First-principles data

La₅Pd₂Au₂ [Cmce] | DFT (r2SCAN) | Bader partial charge averaged over La sites: 1.32 e | Bader partial charge averaged over Pd sites: -1.60 e | Bader partial charge averaged over Au sites: -1.71 e
Hf₄IrBi₂ [I4/mcm] | DFT (r2SCAN) | Bader partial charge averaged over Hf sites: 1.21 e | Bader partial charge averaged over Ir sites: -2.32 e | Bader partial charge averaged over Bi sites: -1.27 e
Fe₂Co₃Ir₄ [C2/m] | DFT (r2SCAN) | Bader partial charge averaged over Fe sites: 0.51 e | Bader partial charge averaged over Co sites: 0.27 e | Bader partial charge averaged over Ir sites: -0.46 e
C₈H₇BrClNO [P2₁/c] | r²SCAN+rVV10 | Bader partial charge averaged over C sites: 0.24 e | Bader partial charge averaged over H sites: 0.15 e | Bader partial charge averaged over O sites: -1.26 e | Bader partial charge averaged over N sites: -1.34 e | Bader partial charge averaged over Br sites: -0.13 e | Bader partial charge averaged over Cl sites: -0.24 e
Zn₂TiO₄ [C2] | DFT (r2SCAN) | Bader partial charge averaged over Zn sites: 1.36 e | Bader partial charge averaged over Ti sites: 2.34 e | Bader partial charge averaged over O sites: -1.27 e
RbIn₂AcBr₆ [R3] | r²SCAN+rVV10 | Bader partial charge averaged over Rb sites: 0.85 e | Bader partial charge averaged over In sites: 0.73 e | Bader partial charge averaged over Ac sites: 2.16 e | Bader partial charge averaged over Br sites: -0.74 e
Ba₂CaAu₄Ga₃ [P4̄m2] | DFT (r2SCAN) | Bader partial charge averaged over Ba sites: 1.29 e | Bader partial charge averaged over Ca sites: 1.34 e | Bader partial charge averaged over Au sites: -1.09 e | Bader partial charge averaged over Ga sites: 0.15 e
Y₃Zn₉Sn₂ [Immm] | DFT (r2SCAN) | Bader partial charge averaged over Y sites: 1.63 e | Bader partial charge averaged over Zn sites: -0.42 e | Bader partial charge averaged over Sn sites: -0.56 e